With r²SCAN+rVV10, we obtain for C$_7$H$_{10}$N$_2$ [#14] a K/G of 2.28, a longitudinal sound velocity of 3.88 km/s, a shear sound velocity of 2.04 km/s, an average elastic wave velocity v$_m$ of 2.28 km/s, a Debye temperature θ$_D$ of 331 K and a glass limit of κ$_{lat}$ of 1.1 W/m·K.

Calculations on GdCu2O4 [C2/c] (at 600 K) with r²SCAN yield a phonon thermal conductivity in the a direction inside one 100 nm grain of 4.4 W/m·K, a lattice contribution to the thermal conductivity along b within one grain of size 100 nm of 5.2 W/m·K and an intragrain lattice thermal conductivity along c for a grain size of 100 nm of 4.4 W/m·K.

Calculations on CsAsF$_4$ [#4] with r²SCAN shifted to the HSE06 gap yield a long-wavelength limit of the optical refractive index n$_∞$ of 1.51, a high-frequency dielectric constant of 2.27, a 589 nm refractive index of 1.52, a Δn(λ → ∞) of 0.061, a birefringence Δn at 589 nm of 0.064 and a ν$_d$ of 53.

Calculations on Y$_3$Sc$_3$Ni [#12] with r²SCAN yield a largest sphere-integrated spin magnetisation of 0.63 Bohr magnetons.

Calculations on Ba2Hf3Se8 [C2/m] with r²SCAN+rVV10 yield a stiffness matrix element C$_{46}$ of 3.3 GPa.

With strained cells' stresses (r²SCAN+rVV10), we obtain for NaInSn2 [P212121] (temperature: 300, carriers: holes, doping: 19) an input longitudinal modulus for the AMSET calculation of 64 GPa.

Calculations on Ta$_5$WRu$_6$ [#71] with GGA-PBEsol yield a mean density of states in a window of roughly ±0.4 eV centred on E$_F$ of 0.540 states/eV per atom, an isotropic shear modulus μ (Hill approximation) of 113.0 GPa, a Young's modulus E in the Hill approximation of 298.7 GPa, a Poisson's ratio ν$_H$ in the Hill approximation of 0.322, a polycrystalline P-wave velocity of 5.310 km/s and a v$_t$ (polycrystal) of 2.719 km/s.

Calculations on C$_{14}$H$_{14}$N$_2$Na$_2$O$_5$ [#7] with r²SCAN+rVV10 yield a hole density-of-states effective mass of 5.0 m0, a 300 K effective density of valence-band states N$_V$ of 2.8e+20 cm^-3 and an energy spacing of the two uppermost valence bands of 0.07 eV.

With r²SCAN+rVV10, we obtain for Y$_5$Al$_2$Sb$_2$ [#64] a modulus of rigidity (G) of 34.3 GPa, an E-modulus of 87.7 GPa, a Poisson's ratio ν of 0.28, a density of 5.02 g/cm^3, a bulk modulus −V(∂P/∂V) of 66.0 GPa and a universal anisotropic index of 0.89.

With r²SCAN shifted to the HSE06 gap + SOC, we obtain for Rb2BiMoO4(PO4) [Ibca] an optical absorption edge at 1 μm⁻¹ (direct transitions only) of 4.62 eV, a calculated absorption edge offset above E$_g$ of 0.14 eV, an optical absorption edge at 10 μm⁻¹ (direct transitions only) of 4.65 eV, a direct contribution to the absorption coefficient at 589 nm of 0.00 per μm and a limiting efficiency of a 0.5-micrometre-thick solar cell based on the direct absorption spectrum of 0.0 %.

Calculations on CsKRb$_2$Li$_4$Te$_4$ [#107] with evGW@r²SCAN yield a calculated band gap of 4.27 eV.

Calculations on TmAl$_3$C$_3$ [#194] with HSE (remark: 4f levels left out) yield a calculated band gap of 0.69 eV.